Simulation summary

Compound  Space group  Theory  Result  experiment
La2In3Ge2  C2/m  DFT-r2SCAN  energy above the convex hull 20 meV atom⁻¹; E$_{coh}$ 3.91 eV atom⁻¹; electronic DOS g(E$_F$) 0.37 per eV per atom; bare Sommerfeld coefficient 6.16 mJ/(mol K²); ρ$_{calc}$ 7.10 g/cm3  -
V2Ir2Pd  P4/mbm  DFT-r2SCAN  energy above the convex hull 100 meV atom⁻¹; E$_{coh}$ 5.95 eV atom⁻¹; electronic DOS g(E$_F$) 0.76 per eV per atom; bare Sommerfeld coefficient 9.00 mJ/(mol K²); ρ$_{calc}$ 13.59 g/cm3; heat of formation with spin-orbit effects included -0.412 eV atom⁻¹  -
Li$_2$Pd$_3$B  P4$_3$32  DFT-r2SCAN  energy above the convex hull 0.0 meV atom⁻¹; E$_{coh}$ 4.06 eV atom⁻¹; electronic DOS g(E$_F$) 0.36 per eV per atom; bare Sommerfeld coefficient 5.04 mJ/(mol K²); ρ$_{calc}$ 7.36 g/cm3  Sommerfeld coefficient 8.28 mJ/(mol K²) (specific heat)
Ca$_2$ZnP  Amm2  DFT-r2SCAN  energy above the convex hull 108 meV atom⁻¹; E$_{coh}$ 3.10 eV atom⁻¹; electronic DOS g(E$_F$) 0.23 per eV per atom; bare Sommerfeld coefficient 2.12 mJ/(mol K²); ρ$_{calc}$ 3.13 g/cm3  -
Sc$_4$Cu$_3$Ag  P4/mmm  DFT-r2SCAN  energy above the convex hull 2 meV atom⁻¹; E$_{coh}$ 4.10 eV atom⁻¹; electronic DOS g(E$_F$) 0.64 per eV per atom; bare Sommerfeld coefficient 12.00 mJ/(mol K²); ρ$_{calc}$ 5.61 g/cm3  -
Sr$_6$P$_2$NSe  P2$_1$/c  r²SCAN+rVV10  energy above the convex hull 94 meV atom⁻¹; E$_{coh}$ 3.88 eV atom⁻¹; electronic DOS g(E$_F$) 0.15 per eV per atom; bare Sommerfeld coefficient 3.6 mJ/(mol K²); ρ$_{calc}$ 3.88 g/cm3  -
Ca2FePtO6  C2/m  r²SCAN+U  energy above the convex hull 46 meV atom⁻¹; electronic DOS g(E$_F$) 0.53 per eV per atom; bare Sommerfeld coefficient 12.6 mJ/(mol K²); ρ$_{calc}$ 6.18 g/cm3; heat of formation with spin-orbit effects included -2.040 eV atom⁻¹  -
CaEu$_2$UN$_4$  I4/mmm  DFT-r2SCAN  energy above the convex hull 23 meV atom⁻¹; E$_{coh}$ 5.35 eV atom⁻¹; electronic DOS g(E$_F$) 1.26 per eV per atom; bare Sommerfeld coefficient 23.76 mJ/(mol K²); ρ$_{calc}$ 8.42 g/cm3; heat of formation with spin-orbit effects included -1.498 eV atom⁻¹  -
half-Heusler NiZnSb  -  DFT-r2SCAN  energy above the convex hull 0.0 meV atom⁻¹; E$_{coh}$ 3.13 eV atom⁻¹; electronic DOS g(E$_F$) 0.36 per eV per atom; bare Sommerfeld coefficient 2.55 mJ/(mol K²); ρ$_{calc}$ 8.03 g/cm3; heat of formation with spin-orbit effects included -0.239 eV atom⁻¹  -
FeRh12Ir3  P4/mmm  DFT-r2SCAN  energy above the convex hull 20 meV atom⁻¹; E$_{coh}$ 5.74 eV atom⁻¹; electronic DOS g(E$_F$) 1.02 per eV per atom; bare Sommerfeld coefficient 38.6 mJ/(mol K²); ρ$_{calc}$ 14.11 g/cm3; heat of formation with spin-orbit effects included -0.038 eV atom⁻¹  -
LaGaSb$_2$  P6/mmm  r²SCAN+rVV10  energy above the convex hull 37 meV atom⁻¹; E$_{coh}$ 4.04 eV atom⁻¹; electronic DOS g(E$_F$) 0.24 per eV per atom; bare Sommerfeld coefficient 2.28 mJ/(mol K²); ρ$_{calc}$ 6.87 g/cm3; heat of formation with spin-orbit effects included -0.829 eV atom⁻¹  -
Cu2HgSnS4  Pmn21  DFT-r2SCAN  energy above the convex hull 10 meV atom⁻¹; E$_{coh}$ 3.30 eV atom⁻¹; electronic DOS g(E$_F$) 0.003 per eV per atom; bare Sommerfeld coefficient 0.056 mJ/(mol K²); ρ$_{calc}$ 5.59 g/cm3; heat of formation with spin-orbit effects included -0.384 eV atom⁻¹  Cu2HgSnS4 (tetragonal, I-42m): density 5.56 g/cm³ (directly measured, not X-ray)